Simulation summary

At the HSE06 level, CoMn [Pm-3m, #221] shows a magnetic moment per atom of 2.88 μ_B/atom.
According to PET-OMAD-S (machine-learned potential), Pb2IrCa [Cmcm, #63] (-1% equibiaxial strain in (001)) has a ΔE vs. the undeformed cell of 1.179 meV/atom and an avg. in-plane stress (+ = tension) of -0.805 GPa.
According to PET-MAD-S 1.6 (machine-learned potential), K2Ag2TiS4 [C222] has a volume of 25.3 Å³/atom.
At the r²SCAN+rVV10 with HSE06 band edges level, I-42d CuInS2(110) on F-43m ZnSe(110) shows a valence band offset ΔEv (positive if lower in the substrate) of 0.36 eV.
At the r²SCAN+rVV10 level, the (711) surface of Ta5S8 [C2/m] (ending in 4 S over 5 Ta) shows a work function of 5.03 eV.
According to r²SCAN, HfSrAs2 [R-3m, #166] has a modulus of the hafnium nuclear quadrupole coupling e²Qq/h of 314 MHz, a highest-frequency Hf NQR line of 67.4 MHz, a Vzz(As) of -1.59 ×10²¹ V/m², an asymmetry parameter of the electric field gradient at As of 0.00, a modulus of the arsenic nuclear quadrupole coupling e²Qq/h of 11.9 MHz and a highest-frequency As NQR line of 5.97 MHz.
At the r²SCAN level, V3Ti4 (01-15) [R-3m, #166] shows an E_surf of 2.08 J/m2.
At the r²SCAN level, AuPdMg [Cmcm, #63] shows a D(EF) with spin-orbit interaction of 0.27 per eV per atom.
At the HSE06+D3(BJ) level, NbS2 [R-3m] (at 0.5 GPa) shows a mean density of states in a window of roughly ±0.2 eV centred on EF of 0.451 states/eV per atom and an avg. Fermi velocity vF of 5.716 10⁵ m/s.
According to r²SCAN with HSE06 band edges, a native Sr interstitial (Sr_i) in VSr2N3 [C2/c, #15] (at the allowed chemical potentials that minimize its formation energy) (remark: further charges may be stable) has a formation energy for EF in the middle of the band gap of 2.11 eV.
At the r²SCAN+U shifted to the HSE06 gap level, Ce2Zr2O7 [Fd-3m] shows an E_onset (direct absorption, α = 10/μm) of 6.55 eV, a direct absorption coefficient at 589 nm of 0.00 per μm and an ideal solar cell efficiency for a 0.5 μm thick absorber with direct absorption only of 1.7 %.
According to r²SCAN, GaIn2Sr6 [Fmmm, #69] has an unscreened intraband plasma energy of 3.76 eV, a minimum Drude plasma frequency over polarization directions of 3.65 eV, a lowest plasmon excitation energy of 9.43 eV, a plasmonic figure of merit −ε′/ε″ at 633 nm of 1.2, a solar absorptance αs (opaque) of 36 % and a daylight transmission at 10 nm thickness of 56 %.
At the r²SCAN level, Ni12Mg2Si7 [P-6, #174] shows a volume of 12.1 Å³/atom.
At the r²SCAN level, Ti2AlN [R-3m] shows an E_form of -1.23 eV/atom.
According to r²SCAN, Pd3NiHf3As4 [Pm, #6] (remark: metallic, and in good metals electrons carry most of the heat) has a bulk-to-shear modulus ratio of 2.54, a longitudinal sound velocity vL of 4.49 km/s, a transverse elastic wave velocity vt of 2.28 km/s, an average acoustic velocity of 2.56 km/s, a Debye temp. of 294 K and a minimum lattice thermal conductivity of 0.75 W m⁻¹ K⁻¹.
According to r²SCAN, Ni15MgGe4 [P4/mmm, #123] has a plasma frequency ωp of 2.13 eV, a √⟨v_F²⟩ of 1.88 ×10⁵ m/s, a λ × ρ0 of 24.8 ×10⁻¹⁶ Ω m², a min. plasma freq. of 1.58 eV, a highest plasma frequency ωp in any direction of 2.36 eV and a resistivity × MFP along the best axis of 20.1 ×10⁻¹⁶ Ω m².
According to HSE06, a neutral interstitial N atom (N_i) in Ir9ZrSc2 [P4/mmm, #123] (24-atom supercell) has a mean density of states in a window of roughly ±0.4 eV centred on EF of 0.497 states/eV per atom.
According to r²SCAN+U, FeBaKO3 [Cmce, #64] has a convex hull distance ΔE_hull of 0.0 meV/atom and a crystal density of 4.33 g cm⁻³.
According to r²SCAN+rVV10, In2Zn3Se6 [P3m1, #156] has a crystal density of 5.53 g cm⁻³, a formation energy ΔEcp relative to the most competing phases of 66 meV/atom and a cohesion energy of 3.12 eV/atom.
At the r²SCAN level, Ga2NiCo (111) [Fm-3m, #225] shows a work function of 4.64 eV.
At the r²SCAN level, Be3B8O6N6 [Pmm2, #25] shows an E_form of -1.98 eV/atom.
According to r²SCAN, PrPS [Pnma] (at 300 K) has a frequency at 50% cumulative lattice thermal conductivity of 62 cm^-1 and a frequency at 90% cumulative lattice thermal conductivity of 139 cm^-1.
At the r²SCAN+U level, CeK3Br6 [P2_1/c, #14] shows a volume of 37.5 Å³/atom.
According to r²SCAN with HSE06 band edges, Rh substituting for Hf (Rh_Hf) in HfO2 [Pca2_1, #29] (remark: further charges may be stable) has an E(-/2-) - E_VBM of 3.65 eV, an E_CBM - E(-/2-) of 2.43 eV, an E(2-/3-) - E_VBM of 4.20 eV and an E_CBM - E(2-/3-) of 1.88 eV.
According to r²SCAN, Co4MgSi6 [I-42m, #121] has a L* (CIELAB colour) of 71, a CIE a* of 1, a color parameter b* of -2 and a CIELAB chroma C* of 2.
At the HSE06 level, HfMoTi2N4 [Pmmm] shows a computed band gap of 0.00 eV.
At the r²SCAN level, GaInBa [P-6m2, #187] shows an electronic density of states at the Fermi level N(EF) of 0.52 per eV per atom.
At the r²SCAN level, CaScMg [P4/nmm] shows a K0 of 32 GPa.
At the r²SCAN level, KSrB5O9 [P21/c] shows a single-crystal elastic constant C11 of 150 GPa, a single-crystal elastic constant C12 of 29.6 GPa, a single-crystal elastic constant C13 of 31.2 GPa, a single-crystal elastic constant C22 of 56.3 GPa, a single-crystal elastic constant C23 of 30.4 GPa and a single-crystal elastic constant C33 of 79.1 GPa.
At the r²SCAN level, Sn2NpLi3S6 [C2/m, #12] shows a volume of 20.8 Å³/atom.
According to r²SCAN+rVV10, PdRbCsS2 [Imm2, #44] has an average volume of cesium atoms by Bader partitioning of 33.2 Å^3, an average volume of rubidium atoms by Bader partitioning of 27.1 Å^3, an average volume of palladium atoms by Bader partitioning of 20.9 Å^3 and an average volume of sulfur atoms by Bader partitioning of 27.7 Å^3.
At the r²SCAN+rVV10 level, C30H26N12S2 [P-1, #2] shows a conduction-band effective mass 3° off the ac-plane normal of 35 mₑ.